DFT results

r²SCAN predicts that cubic CaSi2 (P4132) has a unit-cell volume (12 atoms) of 256.8 Å³.

PET-OMat-S (machine-learned potential) predicts that cubic Ga4Sb3P (P-43m) has a unit-cell volume (8 atoms) of 220.6 Å³.

r2SCAN+rVV10 predicts that In2Te2ICl (Pm) has a unit-cell volume of 435.5 Å³, a number of formula units Z of 2 and a volume per atom of 36.29 Å³.

GGA-PBEsol gives hexagonal Cd2Na (P6/mmm) a unit-cell volume of 69.06 Å³, a number of formula units Z of 1 and a volume per atom of 23.02 Å³.

PET-MAD-S 1.6 (machine-learned potential) gives antifluorite Li2S a unit-cell volume (12 atoms) of 184.1 Å³.

GGA-PBE gives tetragonal SnGeO4 (I-4) a unit-cell volume (12 atoms) of 234.9 Å³.

r²SCAN gives hexagonal Ni10LaCa (P6/mmm) a unit-cell volume (Z = 1) of 164.3 Å³.

LDA predicts that cubic ZnMn3Te4 (P-43m) has a unit-cell volume of 224.5 Å³, a number of formula units Z of 1 and a volume per atom of 28.06 Å³.